Computed values

monoclinic MnLiI3 in C2/m, No. 12 | r²SCAN+U+rVV10 | energy barrier for interlayer sliding 2.71 meV/Å²
orthorhombic Al2Co13Y3 in Cmmm, No. 65 | r2SCAN | V/N 14.3 Å³/atom